First-principles data

HfZrW4 (F-43m), on the lattice of HfZrCo4 by HSE06 → calculated E_gap 0.00 eV
Cu2CdGeSe4 (Pmn21) by r2SCAN → average net Bader charge per Cu atom 0.43 e, average net Bader charge per Cd atom 0.81 e, average net Bader charge per Ge atom 0.97 e, average net Bader charge per Se atom -0.66 e